DFT results

Formula; Space group; Method; Result
FeS₂O₆F₂; C2, #5; r²SCAN+U; "D_calc 2.84 g/cm3; energy above the convex hull of competing phases 29 meV per atom"
BeB₂O₄; R3̄, #148; r2SCAN meta-GGA; "D_calc 3.16 g/cm3; energy above the convex hull of competing phases -25 meV per atom; atomization energy per atom 6.64 eV per atom"
BaCu₃O₄; P4/mmm, #123; r2SCAN meta-GGA; "D_calc 5.44 g/cm3; energy above the convex hull of competing phases 23 meV per atom; atomization energy per atom 4.43 eV per atom; total DOS at the Fermi energy 0.20 per eV per atom"
BaAg₂Hg₂S₄; Pccm, #49; r²SCAN+rVV10; "D_calc 5.61 g/cm3; atomization energy per atom 3.10 eV per atom"